Simulation summary

formula	symmetry	theory	result
CaNiSi<sub>2</sub>	Cmcm, #63	DFT-r2SCAN	energy above hull 0.0 meV/atom; cohesive energy 4.63 eV/atom; states at Fermi level 0.39 per eV per atom; unenhanced Sommerfeld coefficient 3.68 mJ/(mol K²); density 3.86 g/cm³
YPd3Au4	I4/mmm	DFT-r2SCAN	energy above hull 52 meV/atom; cohesive energy 4.22 eV/atom; states at Fermi level 0.50 per eV per atom; unenhanced Sommerfeld coefficient 9.36 mJ/(mol K²); density 14.23 g/cm³; formation energy with spin-orbit coupling -0.460 eV/atom
Y<sub>2</sub>Sc<sub>2</sub>Si<sub>2</sub>C	I4/mmm, #139	DFT-r2SCAN	energy above hull 0.0 meV/atom; cohesive energy 5.63 eV/atom; states at Fermi level 0.06 per eV per atom; unenhanced Sommerfeld coefficient 0.98 mJ/(mol K²); density 3.88 g/cm³
SrZn2	Imma	DFT-r2SCAN	energy above hull 0.0 meV/atom; cohesive energy 1.83 eV/atom; states at Fermi level 0.52 per eV per atom; unenhanced Sommerfeld coefficient 3.69 mJ/(mol K²); density 5.18 g/cm³
Ti<sub>2</sub>Rh<sub>2</sub>Zn<sub>3</sub>	C2/m, #12	DFT-r2SCAN	energy above hull 70 meV/atom; cohesive energy 4.07 eV/atom; states at Fermi level 0.41 per eV per atom; unenhanced Sommerfeld coefficient 6.72 mJ/(mol K²); density 8.01 g/cm³
Ca<sub>2</sub>In<sub>5</sub>Sn	Pbam, #55	DFT-r2SCAN	energy above hull 35 meV/atom; cohesive energy 2.84 eV/atom; states at Fermi level 0.45 per eV per atom; unenhanced Sommerfeld coefficient 8.48 mJ/(mol K²); density 6.20 g/cm³; formation energy with spin-orbit coupling -0.413 eV/atom
Y<sub>5</sub>Sc<sub>4</sub>Pt<sub>4</sub>	I4/m, #87	DFT-r2SCAN	energy above hull 53 meV/atom; cohesive energy 5.49 eV/atom; states at Fermi level 1.00 per eV per atom; unenhanced Sommerfeld coefficient 30.7 mJ/(mol K²); density 7.71 g/cm³; formation energy with spin-orbit coupling -0.922 eV/atom
Sc<sub>2</sub>NbGa<sub>3</sub>	Cmmm, #65	DFT-r2SCAN	energy above hull 122 meV/atom; cohesive energy 4.32 eV/atom; states at Fermi level 0.57 per eV per atom; unenhanced Sommerfeld coefficient 8.04 mJ/(mol K²); density 6.17 g/cm³